According to r2SCAN+rVV10, LiScGeO4 [Pnma] has a volume of the unit cell (28 atoms) of 313.9 Å³.
According to r2SCAN+rVV10, orthorhombic ZrCuKTeSe2 [Cmcm] has a volume of the unit cell (24 atoms) of 630.5 Å³ and a volume per atom of 26.27 Å³.
According to WC, Ag2ZnSiS4 [I-42m] has a volume of the unit cell of 323.7 Å³ and a number of formula units Z of 2.
At the r²SCAN level, hexagonal La3CoAl3Ge2 (lanthanum cobalt aluminum germanide) [P-62m] shows a volume of the unit cell (9 atoms) of 199.5 Å³.